Computed values

Within r2SCAN, Fe5 O8 in C2/m, No. 12 is found to have a shortest distance between two atoms of 1.855 Å.